Simulation summary

1. Ca₃NpPu₂N₆ (C2/m): DFT-r2SCAN energy above hull 0.0 meV/atom, cohesive energy 5.30 eV/atom, states at Fermi level 0.10 per eV per atom, unenhanced Sommerfeld coefficient 2.9 mJ/(mol K²), density 8.50 g/cm³, formation energy with spin-orbit coupling -1.495 eV/atom
2. NbS₂ (niobium disulphide) (R-3m): PBEsol+DMFT electronic heat capacity coefficient γ 5.334 mJ/(mol K²); vs observed: NbS2 (2H, P63/mmc): Sommerfeld coefficient 18 mJ/(mol K²) (approximate value)
3. Sr₂IrCuN (P4/mmm): DFT-r2SCAN energy above hull 47 meV/atom, cohesive energy 4.33 eV/atom, states at Fermi level 0.38 per eV per atom, unenhanced Sommerfeld coefficient 4.50 mJ/(mol K²), density 6.81 g/cm³, formation energy with spin-orbit coupling -0.444 eV/atom
4. CaYbHg₂Sn₂ (P3m1): DFT-r2SCAN energy above hull 2 meV/atom, cohesive energy 2.51 eV/atom, states at Fermi level 0.19 per eV per atom, unenhanced Sommerfeld coefficient 2.64 mJ/(mol K²), density 9.04 g/cm³, formation energy with spin-orbit coupling -0.620 eV/atom
5. Ba₂Sr₅Au₄ (C2/m): DFT-r2SCAN energy above hull 29 meV/atom, cohesive energy 3.03 eV/atom, states at Fermi level 0.55 per eV per atom, unenhanced Sommerfeld coefficient 14.2 mJ/(mol K²), density 6.13 g/cm³, formation energy with spin-orbit coupling -0.603 eV/atom
6. gamma'-molybdenum monocarbide (MoC), at 4 GPa: PBEsol+DMFT electronic heat capacity coefficient γ 1.504 mJ/(mol K²); vs observed: MoC (phase not stated) at ambient pressure: Sommerfeld coefficient 4.4 mJ/(mol K²) (nearly stoichiometric, composition closest to 1:1)
7. Ba₃SrAm₂Ir₂O₁₂ (P-4): DFT-r2SCAN energy above hull 8 meV/atom, cohesive energy 5.51 eV/atom, states at Fermi level 0.28 per eV per atom, unenhanced Sommerfeld coefficient 13.4 mJ/(mol K²), density 8.85 g/cm³, formation energy with spin-orbit coupling -2.520 eV/atom
8. HoP5 (P21/m): DFT-r2SCAN vibrational entropy (50 K) 12.0 J/(mol K), vibrational entropy (100 K) 42.0 J/(mol K), vibrational entropy (200 K) 101.4 J/(mol K), vibrational entropy (298 K) 148.2 J/(mol K), vibrational entropy (600 K) 244.2 J/(mol K), vibrational entropy (1000 K) 318.0 J/(mol K)